Simulation summary

Sr3Al2P4 in Pnnm, at 300 K / r²SCAN+rVV10 / median phonon MFP for thermal transport 44 nm / median phonon group velocity (heat-carrying modes) 2.7 km s⁻¹ / κ-weighted median phonon relaxation time 14 ps
tetragonal Ra₂MnPaO₆ in I4/mmm / r²SCAN+U / antiferromagnetic transition temperature 2.5 K / MFA critical temperature T_c 10 K / Curie–Weiss temperature -21 K
orthorhombic NbPtSi in Pnma / DFT (r2SCAN) / R(450 nm) 47 % / R(550 nm) 52 % / R(633 nm) 51 % / R(650 nm) 51 %
cubic TbH₃ (terbium(III) hydride) in Fm3̄m / DFT (r2SCAN) / imaginary part of the interband dielectric function at 3 eV 11 / imaginary part of the interband dielectric function at 5 eV 5.8
tetragonal Ba₂CoLiN in P4/mmm / PBEsol+DMFT / max. long-lived d moment (PM state) 0.797 μ_B / largest instantaneous d-electron local moment 1.699 μ_B / m*/m_band 1.808
tetragonal Sr₃TiVO₇ in I4mm / r²SCAN+U / bulk modulus B_0 149 GPa
triclinic CuCo₂Fe₃(PO₄)₆ in P1 / r²SCAN+U / plasma frequency ω_p 0.21 eV / √⟨v_F²⟩ 0.58 ×10⁵ m/s / figure of merit ρ_0λ 673 ×10⁻¹⁶ Ω m² / ħω_p,min 0.13 eV / ω_p,max 0.26 eV / resistivity × MFP along the best axis 477 ×10⁻¹⁶ Ω m²
trigonal Ba₃As₂ (tribarium diarsenide) in P3̄m1 / hybrid DFT (HSE06) / calculated band gap 0.86 eV
AgCuCdGeSe4 in I-4, Cu vacancy, in the growth that favours it most / r²SCAN+rVV10 with HSE06 band edges / energy of formation for net charge 0 with the electron chemical potential at the VBM 0.62 eV / energy of formation for net charge -1 with the electron chemical potential at the VBM 0.67 eV
triclinic C₈H₁₄ClGaN₆S₂ in P1̄, N monovacancy, Wyckoff 2i, at 0.2 0.93 0.91 in direct coordinates / r²SCAN+rVV10 with HSE06 band edges / unpaired electron number in the q = +1 state 0.00 / unpaired electron number in the q = 0 state 1
rhombohedral ZnGeAsP in R3m / DFT (r2SCAN) / plasma frequency ω_p 0.50 eV / √⟨v_F²⟩ 2.60 ×10⁵ m/s / figure of merit ρ_0λ 579 ×10⁻¹⁶ Ω m² / ħω_p,min 0.39 eV / ω_p,max 0.54 eV / resistivity × MFP along the best axis 498 ×10⁻¹⁶ Ω m²
rhombohedral Ba₃Pt₇B₂ in R3̄m / DFT (r2SCAN) / avg. Bader vol. (Ba) 21.8 Å3 / avg. Bader vol. (Pt) 20.6 Å3 / avg. Bader vol. (B) 6.6 Å3
monoclinic YVF₅ in C2/c, for T = 300 K / r²SCAN+U / κ_ph 3.8 W/(m K) / κ_L (isotopically pure) 3.8 W/(m K) / phonon thermal conductivity for a grain size of 100 nm 3.1 W/(m K) / lattice contribution to the thermal diffusivity 1.6 mm²/s / C_V 2.35 MJ/(m³ K) / heat-capacity-weighted anharmonic linewidth (% of frequency) 4.3
KGaSnS4 in I-4, -1.5% biaxial strain in the (001) plane / CAM-B3LYP / calculated band gap 6.32 eV; vs experiment: unstrained KGaSnS4 (cubic, Pa-3): band gap = 2.1 eV
Nd(HF)(BF4)2F in P21/m, F 1s core level / hybrid DFT (HSE06) / E_B measured from E_VBM 680.66 eV
tetragonal Y₂NiIn₈ in P4/mmm / DFT (r2SCAN) / hyperbolic spectral bandwidth Δ(ħω) 0.00 eV / interband ε_2 averaged over 800–2500 nm 43